Calculated properties

compound	space group	theory	result	experiment
Ba2MgCuZn2	#72	r²SCAN	ΔE_hull 85 meV atom⁻¹; atomization energy per atom 2.20 eV per atom; density of states at the Fermi energy 0.69 per eV per atom; unrenormalised electronic heat capacity coefficient 9.72 mJ/(mol K²); volumetric mass density 4.74 g cm⁻³	-
MoCr2C	Cmcm	r²SCAN	ΔE_hull 162 meV atom⁻¹; atomization energy per atom 4.97 eV per atom; density of states at the Fermi energy 0.67 per eV per atom; unrenormalised electronic heat capacity coefficient 6.36 mJ/(mol K²); volumetric mass density 8.41 g cm⁻³	-
Ti4SnGeC2	#187	r²SCAN	ΔE_hull 11 meV atom⁻¹; atomization energy per atom 5.98 eV per atom; density of states at the Fermi energy 0.40 per eV per atom; unrenormalised electronic heat capacity coefficient 7.52 mJ/(mol K²); volumetric mass density 6.00 g cm⁻³; formation energy with SOC -0.839 eV per atom	-
MgAg3Au2	#155	r²SCAN	ΔE_hull 34 meV atom⁻¹; atomization energy per atom 3.07 eV per atom; density of states at the Fermi energy 0.27 per eV per atom; unrenormalised electronic heat capacity coefficient 3.84 mJ/(mol K²); volumetric mass density 11.82 g cm⁻³; formation energy with SOC -0.212 eV per atom	-
ScNi6Si4	#187	r²SCAN	ΔE_hull 0.0 meV atom⁻¹; atomization energy per atom 5.28 eV per atom; density of states at the Fermi energy 0.47 per eV per atom; unrenormalised electronic heat capacity coefficient 12.2 mJ/(mol K²); volumetric mass density 6.39 g cm⁻³	-
MgIr2Ga	P4/mmm	r²SCAN	ΔE_hull 0.0 meV atom⁻¹; atomization energy per atom 5.21 eV per atom; density of states at the Fermi energy 0.24 per eV per atom; unrenormalised electronic heat capacity coefficient 2.24 mJ/(mol K²); volumetric mass density 14.14 g cm⁻³; formation energy with SOC -0.482 eV per atom	-
Sc2W4Al3C3	#15	r²SCAN	ΔE_hull 0.0 meV atom⁻¹; atomization energy per atom 6.51 eV per atom; density of states at the Fermi energy 0.52 per eV per atom; unrenormalised electronic heat capacity coefficient 14.8 mJ/(mol K²); volumetric mass density 9.23 g cm⁻³; formation energy with SOC -0.372 eV per atom	-
BaCdBi2	#139	r2SCAN+rVV10	ΔE_hull 0.0 meV atom⁻¹; atomization energy per atom 2.83 eV per atom; density of states at the Fermi energy 0.16 per eV per atom; unrenormalised electronic heat capacity coefficient 1.48 mJ/(mol K²); volumetric mass density 8.29 g cm⁻³; formation energy with SOC -0.668 eV per atom	density = 8.27 g/cm³ (SrZnBi2 type, single crystal, X-ray density, X-ray diffraction)
Ti4NiN2	Cmcm	r²SCAN	ΔE_hull 0.0 meV atom⁻¹; atomization energy per atom 6.04 eV per atom; density of states at the Fermi energy 0.58 per eV per atom; unrenormalised electronic heat capacity coefficient 9.59 mJ/(mol K²); volumetric mass density 5.61 g cm⁻³	-
La2SbN	#129	r2SCAN+rVV10	ΔE_hull 0.0 meV atom⁻¹; atomization energy per atom 5.62 eV per atom; density of states at the Fermi energy 0.05 per eV per atom; unrenormalised electronic heat capacity coefficient 0.48 mJ/(mol K²); volumetric mass density 6.40 g cm⁻³; formation energy with SOC -1.611 eV per atom	-
Ni5Ga3Sn2	#63	r²SCAN	ΔE_hull 25 meV atom⁻¹; atomization energy per atom 4.13 eV per atom; density of states at the Fermi energy 0.39 per eV per atom; unrenormalised electronic heat capacity coefficient 9.1 mJ/(mol K²); volumetric mass density 8.72 g cm⁻³; formation energy with SOC -0.303 eV per atom	-
CuIr2Te4	#227	r²SCAN	ΔE_hull 7 meV atom⁻¹; atomization energy per atom 4.18 eV per atom; density of states at the Fermi energy 0.59 per eV per atom; unrenormalised electronic heat capacity coefficient 9.73 mJ/(mol K²); volumetric mass density 9.40 g cm⁻³; formation energy with SOC -0.287 eV per atom	-